DFT results

r2SCAN meta-GGA run on IrRaF₆ [R3̄, #148] finished: saturation magnetic polarisation Js = 0.096 T
r2SCAN meta-GGA run on metanatrolite (Na2Al2Si3O10) [C2] finished: hole effective mass mh* normal to the (001) plane = 19 m_0, m*h,a = 40 m_0
r2SCAN meta-GGA run on ordered HgMnS₁.₅Te₀.₅ [Pm, #6] finished: atomic volume = 25 Å^3/atom
vdW-DF-cx run on β-LiPb [Pm-3m], Ni substituting for Li, 25% Ni finished: density of states within about 0.4 eV of the Fermi energy = 0.438 states/eV per atom
r2SCAN meta-GGA run on a-Hf₃₃.₃₃O₆₆.₆₇, Oᵢ, site average at EF = Ev, μ from the O₂ molecule (remark: the same calculation in HSE06 failed its lab check; a learned potential made the glass) finished: formation energy E^f[X^q] at q = +1 = 0.41 eV, formation energy E^f[X^q] at q = 0 = 0.67 eV, formation energy E^f[X^q] at q = -1 = 1.86 eV, formation energy E^f[X^q] at q = -2 = 2.67 eV
HSE06 + spin-orbit coupling run on Al0.5Ga0.5P/In0.1875Al0.8125P on GaP(001) finished: CBO (In₀.₁₈₇₅Al₀.₈₁₂₅P − Al₀.₅Ga₀.₅P) = -0.239 eV, VBO (Al₀.₅Ga₀.₅P − In₀.₁₈₇₅Al₀.₈₁₂₅P) = 0.099 eV, computed Eg(Al₀.₅Ga₀.₅P) = 2.213 eV, computed Eg(In₀.₁₈₇₅Al₀.₈₁₂₅P) = 2.072 eV
r²SCAN+rVV10 run on HoSrLiSe₃ [C2/m, #12] finished: Vzz at the Li nucleus = -0.11 ×10²¹ V/m², Li quadrupolar asymmetry parameter ηQ = 0.36, magnitude of the Li quadrupole coupling constant = 0.106 MHz, highest ν_NQR(Li) = 0.054 MHz, Vzz at the Sr nucleus = 3.07 ×10²¹ V/m², Sr quadrupolar asymmetry parameter ηQ = 0.03
r²SCAN+rVV10 run on AuAg₂Te₂ [C2/m, #12] finished: unscreened free-carrier plasma energy ħω_p = 4.58 eV, minimum Drude plasma frequency over polarization directions = 1.31 eV, lowest plasmon energy = 11.46 eV, interband absorption onset energy = 0.43 eV, solar-weighted absorptance of an optically thick sample = 51 %
r2SCAN meta-GGA run on Li₂CN₂ (lithium cyanamide) [I4/mmm, #139] finished: average vibrational frequency of the lithium atoms = 409 cm-1, average vibrational frequency of the carbon atoms = 864 cm-1, average vibrational frequency of the nitrogen atoms = 574 cm-1
r2SCAN meta-GGA run on VFeCoSi [F-43m] (remark: metallic, and in good metals electrons carry most of the heat) finished: bulk/shear modulus ratio = 2.13, longitudinal acoustic velocity = 7.35 km s⁻¹, transverse speed of sound = 3.95 km s⁻¹, vm = 4.41 km s⁻¹, Debye temperature TD = 589 K, κL,min = 1.7 W/m-K
r²SCAN+rVV10 run on P6/mmm YCu5(10-10) on C2/c YNbO4(010) (remark: this method failed a lab check: work of separation) finished: W_sep = 1.47 J/m²
r²SCAN + spin-orbit coupling run on Ir₂SrB₂ [Fddd, #70] (remark: The undoped crystal's own electrons and holes change the coefficient by 10 μV/K or more up to 10²¹ per cm³ at 300 K, up to 10²¹ at 600 K and up to 10²¹ at 900 K, and the second set's often at heavier doping and lower temperature too. Those values hang on the overlap, and on giving electrons and holes the same relaxation time. r2SCAN can close a real gap. HSE06 gives these bands no gap) finished: ratio of electrical conductivity to relaxation time at room temperature without doping = 100 ×10¹⁸ per Ω m s, ratio of electrical conductivity to relaxation time at 600 K without doping = 100 ×10¹⁸ per Ω m s, ratio of electrical conductivity to relaxation time at 900 K without doping = 110 ×10¹⁸ per Ω m s
HSE06 hybrid DFT run on CdGe₃Br₈ [R3̄m, #166] finished: computed energy band gap = 3.2 eV
r2SCAN meta-GGA run on GaZn₂NiSr [P4/mmm, #123] finished: intraband plasma frequency = 4.14 eV, RMS Fermi velocity = 4.63 ×10⁵ m/s, ρ0 × λ = 15.5 ×10⁻¹⁶ Ω m², minimum plasma energy ħω_p = 3.82 eV, maximum Drude plasma frequency = 4.72 eV, best-axis ρλ = 11.8 ×10⁻¹⁶ Ω m²
r²SCAN+rVV10 run on Ba₂GeS₄ [Pnma, #62] finished: elastic stiffness C11 = 82.3 GPa, elastic stiffness C12 = 27.9 GPa, elastic stiffness C13 = 30.4 GPa, elastic stiffness C22 = 80.2 GPa, elastic stiffness C23 = 18.2 GPa, elastic stiffness C33 = 47.3 GPa
r2SCAN meta-GGA run on Mg₂SbN₃ [C2/m, #12] finished: bulk modulus B0 = 168 GPa
r²SCAN + spin-orbit coupling run on BaLa2Te4 [Pnma] finished: magnitude of the valence-band spin splitting = 0.00 meV, α (VB spin splitting) = 0.00 eV Å, spin-splitting energy ΔE (CB) = 0.00 meV, CB spin-splitting coefficient α = 0.00 eV Å
DFT (PBEsol) run on FeSi-type AlPt finished: enthalpy of formation = -1.1 eV per atom; vs experimental value: formation enthalpy -47.95 kcal/mol (298 K)
r²SCAN+rVV10 run on YCsTeSe [R3m, #160] finished: splitting of the top two valence bands = 0.00 eV
r²SCAN+D3(BJ) run on AcLi₂NaP₂ [P3̄m1, #164], biaxial ε∥ = -4.5%, (0001) plane (remark: without LO-TO splitting) finished: maximum zone-center phonon frequency (no LO-TO splitting) = 443 cm-1
r²SCAN with HSE06 band edges run on cubic strontium titanate, Ru(Sr), in the growth limit that most favours this defect (remark: further charges may be stable; The perfect crystal gains by a distortion that a defect or a carrier set off in the larger supercell, so it is probably unstable at 0 K, and these numbers are for the undistorted form) finished: defect formation energy ΔHD,q (q = -2, EF = EV) = 8.82 eV
HSE06+D3(BJ) run on ordered PtS₀.₅Se₀.₇₅Te₀.₇₅ [Cm, #8], nanosheet, 1L nanosheet (remark: doubtful: this k-mesh is coarse for a metal) finished: E_vac − E_VBM = 4.6 eV
r2SCAN meta-GGA run on Sn₂Rh₂Ca [I4/mmm, #139] finished: enthalpy of formation = -0.6 eV per atom
mBEEF run on SnCd₂Pb₂Se₅ [R3̄m, #166], (0 1 0) facet, 8.4 Å slab (remark: doubtful: it includes the strain energy of another functional's geometry) finished: E_surf = 0.1 J/m²
r2SCAN meta-GGA run on alpha-ZrSi [Pnma] finished: mean CLTE (1000 K) = 8.5 ×10⁻⁶ K⁻¹, mean CLTE (1300 K) = 8.6 ×10⁻⁶ K⁻¹
HSE06 hybrid DFT run on amorphous TeO2, W on Te's site, mean over sites (remark: this method failed its lab check; a learned potential made the glass; the carrier often lies away from the defect) finished: (-/+) CTL above the VBM = 2.39 eV, (-/+) CTL below the CBM = 1.54 eV, (-/2+) CTL above the VBM = 2.52 eV, (-/2+) CTL below the CBM = 1.40 eV
r²SCAN+rVV10 run on Na(110) in contact with TaSi₂(0001) finished: W_sep = 1.09 J/m², work of adhesion (capped at twice the metal surface energy) = 0.53 J/m², wetting angle θ = 0 degrees, interfacial distance = 2.58 Å
r2SCAN meta-GGA run on Sc2RuAg [P4/mmm] finished: intrinsic resistivity at 300 K = 12 μΩ-cm
r2SCAN meta-GGA run on V₃TlO₈ [P2₁/m, #11], 300 K finished: lattice thermal conductivity κL of an individual 100 nm crystallite along the a axis = 1.5 W/m-K, b-axis κph within one 100 nm crystallite = 1.3 W/m-K, phonon thermal conductivity in the c direction inside one 100 nm grain = 0.44 W/m-K
Boltzmann equation in r²SCAN, with Y's mass set to 150.4 run on NaYSe2 [R-3m], temperature: 300, mass of: Y, mass: 150.4 finished: average lattice thermal conductivity at room temperature (BTE, r2SCAN) with the atomic mass of one element changed = 3.57 W/m-K, r2SCAN Boltzmann-transport lattice thermal conductivity κl along the best-conducting direction at room temperature after mass substitution on one element = 4.65 W/m-K, lattice thermal conductivity along the least conductive direction at room temperature (BTE, r2SCAN, one element's atomic mass modified) = 1.41 W/m-K, lattice thermal conductivity anisotropy κ_max/κ_min at room temperature with one element's mass changed (BTE, r2SCAN) = 3.30, mean phonon thermal conductivity of the isotopically pure crystal at room temperature from the Boltzmann transport equation in r2SCAN, with the mass of one element altered = 3.61 W/m-K, average frequency-normalised phonon broadening at room temperature from Boltzmann transport in r2SCAN with a modified mass for one element = 1.80 %
r²SCAN+rVV10 run on Al₄CO₄(110) (Cmc2₁) with a Bi(0001) (R3̄m) overlayer finished: d_min (film–substrate) = 2.68 Å, dipole-induced potential shift at the interface = -0.711 eV
HSE06 hybrid DFT run on CeKSe₂ [R3̄m, #166] finished: computed energy band gap = 2.9 eV